compound  symmetry  method  result
Ba$_{2}$BiAlSe$_{5}$  Cmc2$_{1}$, orthorhombic  r²SCAN + spin-orbit coupling  valence spin splitting 22 meV; conduction spin splitting 29 meV; conduction spin splitting coefficient α 0.30 eV Å
C$_{11}$H$_{9}$FN$_{2}$O$_{2}$  P-1, triclinic  r²SCAN + spin-orbit coupling  valence spin splitting 0.00 meV; valence spin splitting coefficient α 0.00 eV Å; conduction spin splitting 0.00 meV; conduction spin splitting coefficient α 0.00 eV Å
CaGa$_{4}$O$_{7}$  C2/c, monoclinic  r²SCAN + spin-orbit coupling  valence spin splitting 0.00 meV; valence spin splitting coefficient α 0.00 eV Å; conduction spin splitting 0.00 meV; conduction spin splitting coefficient α 0.00 eV Å
C$_{2}$H$_{10}$ClN$_{2}$O$_{2}$P  P2$_{1}$, monoclinic  r²SCAN + spin-orbit coupling  valence spin splitting 9 meV; conduction spin splitting 0.00 meV